Simulation summary

SrLa3MgCoO8 (space group Cm)
functional: r2SCAN+U
conventional cell volume: 373.8 Å³
number of formula units Z: 2

Na2Cd3S4 (space group P-43m)
functional: PET-OMAD-S (machine-learned potential)
unit cell volume: 221.8 Å³
number of formula units Z: 1

CoPtSi2 (space group Pmc2_1)
functional: TM
unit cell volume (8 atoms): 103.8 Å³
volume per atom: 12.97 Å³

GeC3 (space group Imm2)
functional: PET-OMat-S (machine-learned potential)
unit cell volume (16 atoms): 139.7 Å³

Ta3TiRh2 (space group P4mm)
functional: r2SCAN+SOC
cell volume (6 atoms): 97.90 Å³

NiIr5Zn6 (space group Cmmm)
functional: r²SCAN
cell volume (24 atoms): 318.5 Å³
volume per atom: 13.27 Å³

YbAuIn (space group P-62m)
functional: r²SCAN
volume of the unit cell: 207.1 Å³
number of atoms in the cell: 9

WSTe (space group R3m)
functional: optB88-vdW
unit cell volume (hexagonal axes, Z = 3): 199.9 Å³

Ga3AlN3As (space group R3m)
functional: GGA-PBEsol
unit-cell volume (hexagonal axes, 24 atoms): 322.2 Å³

LiCuO (space group I4/mmm)
functional: GGA-PBE
cell volume V (Z = 8): 279.8 Å³

RaPb4WO8 (space group P2/c)
functional: r²SCAN
unit-cell volume (Z = 2): 599.5 Å³

1T-HfTe2 (space group P-3m1)
functional: rev-vdW-DF2
cell volume V: 89.58 Å³
number of atoms in the cell: 3